Simulation summary

Fe4Al3Si (space group P4/mmm) was studied in DFT-r2SCAN, where its rigidity modulus equals 108 GPa, its elastic modulus equals 266 GPa, its transverse contraction ratio equals 0.23, its volumetric mass density equals 5.82 g/cm3, its B equals 165 GPa and its universal anisotropy index A^U equals 0.37.
Zr3RhPt2ZnIn2 (space group Amm2) was studied in DFT-r2SCAN, where its rigidity modulus equals 44.3 GPa, its elastic modulus equals 120 GPa, its transverse contraction ratio equals 0.36, its volumetric mass density equals 10.5 g/cm3, its B equals 136 GPa and its universal anisotropy index A^U equals 2.8.
C18H12Dy2O14 (space group P-1) was studied in r²SCAN+rVV10, where its rigidity modulus equals 13.7 GPa, its elastic modulus equals 36.3 GPa, its transverse contraction ratio equals 0.33, its volumetric mass density equals 2.64 g/cm3, its B equals 25.7 GPa and its universal anisotropy index A^U equals 4.7.
Within r²SCAN+rVV10, TiTeSe (space group P3m1) is found to have a rigidity modulus of 21.6 GPa, an elastic modulus of 53.2 GPa, a transverse contraction ratio of 0.23, a volumetric mass density of 5.68 g/cm3, a B of 29.3 GPa and a universal anisotropy index A^U of 1.9. As measured, TiTeSe (CdI2 type, P-3m1) has a density of 5.79 g/cm³ (X-ray diffraction).
Within r²SCAN+rVV10, RbCu4Se3 (space group P4/mmm) is found to have a rigidity modulus of 18 GPa and an elastic modulus of 49 GPa.
Within DFT-r2SCAN, Ag2Hg7P8Br6 (space group C2/m) is found to have a rigidity modulus of 16.6 GPa, an elastic modulus of 45.1 GPa, a transverse contraction ratio of 0.35, a volumetric mass density of 6.82 g/cm3, a B of 50.8 GPa and a universal anisotropy index A^U of 1.4.
Within DFT-r2SCAN, Ba6PtCuAu2 (space group R3) is found to have a rigidity modulus of 9.1 GPa, an elastic modulus of 23.8 GPa, a transverse contraction ratio of 0.31, a volumetric mass density of 5.76 g/cm3, a B of 21.0 GPa and a universal anisotropy index A^U of 0.21.
Within r²SCAN+rVV10, AgHgI2 (space group P-1) is found to have a rigidity modulus of 5.9 GPa, an elastic modulus of 15.8 GPa, a transverse contraction ratio of 0.35, a volumetric mass density of 6.91 g/cm3, a B of 15.5 GPa and a universal anisotropy index A^U of 3.5.
Within r²SCAN+U, Zn2MnF6 (space group R3) is found to have a rigidity modulus of 25.0 GPa, an elastic modulus of 65.6 GPa, a transverse contraction ratio of 0.31, a volumetric mass density of 4.28 g/cm3, a B of 58.5 GPa and a universal anisotropy index A^U of 0.23.
Hf4InAlC2 (space group P-6m2) was studied in DFT-r2SCAN, where its rigidity modulus equals 107 GPa, its elastic modulus equals 257 GPa, its transverse contraction ratio equals 0.20, its volumetric mass density equals 10.7 g/cm3, its B equals 142 GPa and its universal anisotropy index A^U equals 0.03.
Within DFT-r2SCAN, Pd5Pt4Si4 (space group I4/m) is found to have a rigidity modulus of 51.4 GPa, an elastic modulus of 142 GPa, a transverse contraction ratio of 0.38, a volumetric mass density of 12.6 g/cm3, a B of 192 GPa and a universal anisotropy index A^U of 0.69.
BeRh2S4 (space group Fd-3m) was studied in DFT-r2SCAN, where its rigidity modulus equals 59 GPa and its elastic modulus equals 152 GPa.
Within r²SCAN+U, Ni5SiO8 (space group F-43m) is found to have a rigidity modulus of 82 GPa and an elastic modulus of 217 GPa.
α-metaboric acid (H3B3O6) was studied in r²SCAN+rVV10, where its rigidity modulus equals 9.6 GPa, its elastic modulus equals 25.4 GPa, its transverse contraction ratio equals 0.32, its volumetric mass density equals 1.95 g/cm3, its B equals 18.3 GPa and its universal anisotropy index A^U equals 11. Experiment gives H3B3O6 (Pnma) a density of 1.784 g/cm³ (orthorhombic, single crystal).
MgCo4(TeO3)4Cl2 (space group C2/c) was studied in r²SCAN+U+rVV10, where its rigidity modulus equals 25 GPa and its elastic modulus equals 63 GPa.
Within DFT-r2SCAN, Mg7Ni2In2 (space group Immm) is found to have a rigidity modulus of 29.4 GPa, an elastic modulus of 75.2 GPa, a transverse contraction ratio of 0.28, a volumetric mass density of 4.06 g/cm3, a B of 55.9 GPa and a universal anisotropy index A^U of 0.82.
BaCoTe2O8 (space group C2/m) was studied in r²SCAN+U, where its rigidity modulus equals 17.6 GPa, its elastic modulus equals 45.9 GPa, its transverse contraction ratio equals 0.30, its volumetric mass density equals 4.91 g/cm3, its B equals 31.6 GPa and its universal anisotropy index A^U equals 4.2.
CaLaCr2O6 (space group Pmn21) was studied in r²SCAN+U, where its rigidity modulus equals 92.4 GPa, its elastic modulus equals 239 GPa, its transverse contraction ratio equals 0.29, its volumetric mass density equals 5.64 g/cm3, its B equals 191 GPa and its universal anisotropy index A^U equals 0.07.
Within DFT-r2SCAN, PbCdF6 (space group R-3) is found to have a rigidity modulus of 13.8 GPa, an elastic modulus of 33.1 GPa, a transverse contraction ratio of 0.20, a volumetric mass density of 5.76 g/cm3, a B of 15.1 GPa and a universal anisotropy index A^U of 5.4.
Within DFT-r2SCAN, PdIr5S8 (space group F-43m) is found to have a rigidity modulus of 31.5 GPa, an elastic modulus of 88.4 GPa, a transverse contraction ratio of 0.40, a volumetric mass density of 9.12 g/cm3, a B of 151 GPa and a universal anisotropy index A^U of 0.16.
Within DFT-r2SCAN, Li3GaN2 (space group Ia-3) is found to have a rigidity modulus of 97.0 GPa, an elastic modulus of 224 GPa, a transverse contraction ratio of 0.16, a volumetric mass density of 3.61 g/cm3, a B of 108 GPa and a universal anisotropy index A^U of 0.13. Experiment gives Li3GaN2 (Ia-3) a density of 3.35 g/cm³ (cubic, experimental, not X-ray density).
KAl3O5 (space group P212121) was studied in DFT-r2SCAN, where its rigidity modulus equals 47 GPa and its elastic modulus equals 123 GPa.
Within DFT-r2SCAN, MgBeSe2 (space group Pna21) is found to have a rigidity modulus of 29 GPa and an elastic modulus of 76 GPa.
Within r²SCAN+U, Ca2CoSbO6 (space group P21/m) is found to have a rigidity modulus of 84.1 GPa, an elastic modulus of 215 GPa, a transverse contraction ratio of 0.28, a volumetric mass density of 5.11 g/cm3, a B of 163 GPa and a universal anisotropy index A^U of 0.11.